Calculated properties

compound & space group & system & method & remark & result \\
\hline
praseodymium orthotantalate (PrTaO4) & #14 & - & r2SCAN & 4f levels left out & energy above hull (E_hull) 14 meV/atom; ρ 7.94 g cm⁻³; formation energy with SOC -3.441 eV per atom \\
CmSi3N5 & P212121 & - & r2SCAN & - & cell volume per atom 12 A^3/atom \\
ordered Hf0.5Ti0.5O2 & #2 & V_O, 2i site at (0.29, 0.04, 0.38), under the growth conditions most favorable for the defect & r²SCAN with HSE06 band edges & further charges may be stable & defect formation energy ΔHD,q (q = +2, EF = EV) -5.47 eV; defect formation energy ΔHD,q (q = +1, EF = EV) -2.03 eV; defect formation energy ΔHD,q (q = 0, EF = EV) 1.67 eV \\
TlRb3Cs2Cl6 & #12 & - & r²SCAN+rVV10 & - & me* along b 0.50 m₀; c-axis electron effective mass 0.77 m₀; electron effective mass perpendicular to the bc plane 3.2 m₀ \\
CsMgPuTe3 & Cmcm & - & r²SCAN+rVV10 & - & energy above hull (E_hull) 0.0 meV/atom; cohesive energy (E_coh) 3.64 eV per atom; ρ 5.67 g cm⁻³; formation energy with SOC -1.317 eV per atom \\
ordered Rb0.5Li0.5InI4 & #147 & - & r²SCAN+rVV10 & - & electric field gradient Vzz at Rb -0.04 ×10²¹ V/m²; EFG asymmetry parameter η at the Rb site 0.00; magnitude of the Rb quadrupole coupling constant 0.129 MHz; highest zero-field quadrupole resonance frequency of the Rb nuclei 0.064 MHz; electric field gradient Vzz at Li 0.00 ×10²¹ V/m²; electric field gradient Vzz at In -0.34 ×10²¹ V/m² \\
Al4ZnIr3Ca2 & #115 & - & r2SCAN & - & mean Bader charge on calcium atoms 1.42 e; mean Bader charge on iridium atoms -3.14 e; mean Bader charge on zinc atoms -0.50 e; mean Bader charge on aluminum atoms 1.77 e \\
Li4P2O8·4H2O & #14 & - & HSE06 & - & clamped-ion dielectric permittivity ε(∞) 2.23; RI 1.49; birefringence magnitude 0.041; normal-incidence reflectance below the band gap 0.039; electronic polarizability αe 16.8 Å³ per formula unit \\
ZnNiTi & #63 & - & r2SCAN & - & unscreened Drude plasma energy 2.99 eV; minimum Drude plasma frequency over polarization directions 2.82 eV; position of the lowest plasmon resonance 14.83 eV; Q_LSP (−ε′/ε″) at 633 nm 0.02; opaque-surface solar absorptance α_sol 42 %; VLT (10 nm film) 21 % \\
Co2BiO6 & #162 & - & r2SCAN & - & computed E_gap 0.0 eV \\
Pa3Ge & #121 & - & r2SCAN & - & formation energy -0.2 eV per atom \\
SnSc2O2 & #139 & - & r2SCAN & - & average Bader volume per Sc atom 10.3 Å^3; average Bader volume per Sn atom 40.6 Å^3; average Bader volume per O atom 12.1 Å^3 \\